r2SCAN meta-GGA run on monoclinic Zr2W4Zn3C3 (space group C2/c) finished: energy above the convex hull = 74 meV atom⁻¹, cohesive energy Ec = 6.17 eV per atom, electronic DOS g(EF) = 0.38 per eV per atom, unrenormalised electronic heat capacity coefficient = 10.7 mJ/(mol K²), mass per unit volume = 11.44 g/cm³, energy of formation including the spin-orbit interaction = -0.285 eV per atom
r2SCAN meta-GGA run on hexagonal TiNbGeC (space group P-6m2) finished: energy above the convex hull = 31 meV atom⁻¹, cohesive energy Ec = 6.39 eV per atom, electronic DOS g(EF) = 0.62 per eV per atom, unrenormalised electronic heat capacity coefficient = 5.80 mJ/(mol K²), mass per unit volume = 6.79 g/cm³
r2SCAN meta-GGA run on cubic Mg24Zr5 (space group I-43m) finished: energy above the convex hull = 52 meV atom⁻¹, cohesive energy Ec = 2.35 eV per atom, electronic DOS g(EF) = 0.48 per eV per atom, unrenormalised electronic heat capacity coefficient = 33.1 mJ/(mol K²), mass per unit volume = 2.67 g/cm³
r2SCAN meta-GGA run on tetragonal Ni2Pt3Cu (space group P4/mmm) finished: energy above the convex hull = 6 meV atom⁻¹, cohesive energy Ec = 5.18 eV per atom, electronic DOS g(EF) = 0.82 per eV per atom, unrenormalised electronic heat capacity coefficient = 11.52 mJ/(mol K²), mass per unit volume = 16 g/cm³, energy of formation including the spin-orbit interaction = -0.132 eV per atom